r2SCAN predicts that MgNi [Pm-3m] has a volume magnetization μ0M of 0.080 T and a spin polarization of the density of states at the Fermi level of 42 %. r2SCAN predicts that Ag7ZnF12 [R-3] has a volume magnetization μ0M of 0.086 T and a spin polarization of the density of states at the Fermi level of -96 %. r2SCAN+rVV10 predicts that NaAm3I8 [R-3m] has a volume magnetization μ0M of 0.47 T and a spin polarization of the density of states at the Fermi level of 100 %. r2SCAN predicts that Y8Sn5Sb [I-4] has a volume magnetization μ0M of 0.025 T and a spin polarization of the density of states at the Fermi level of 65 %.